Calculated properties

With PET-OMAD-S (machine-learned potential), we obtain for ZrO2 (space group P42/nmc) a volume of the unit cell of 66.50 Å³ and a number of formula units Z of 2.
With SevenNet-0 (machine-learned potential), we obtain for Sn2SbTaO6 (space group Pmm2) a volume of the unit cell of 164.8 Å³, a number of formula units Z of 1 and a volume per atom of 16.48 Å³.
With PET-OMat-S (machine-learned potential), we obtain for GdPd2Si3 (space group P6/mmm) a volume of the unit cell (Z = 1) of 100.5 Å³.
Calculations on CsRbV2P4 (space group F-43m) with PBEsol yield a volume of the unit cell (32 atoms) of 1018 Å³ and a volume per atom of 31.80 Å³.
With MACE-MPA-0 (machine-learned potential), we obtain for BaNiZnF6 (space group P312) a volume of the unit cell of 144.6 Å³, a number of formula units Z of 1 and a volume per atom of 16.07 Å³.
Calculations on CrNb15O13 (space group P4/mmm) with r2SCAN yield a volume of the unit cell (Z = 1) of 369.5 Å³ and a volume per atom of 12.74 Å³.
Calculations on palmierite-type Ba3Nb2O8 with SevenNet-l3i5 (machine-learned potential) yield a volume of the unit cell (hexagonal axes) of 709.6 Å³ and a number of formula units Z of 3.
Calculations on Ti3Ta2Cu5 (space group P3m1) with PET-OMat-S (machine-learned potential) yield a volume of the unit cell (Z = 1) of 150.8 Å³ and a volume per atom of 15.08 Å³.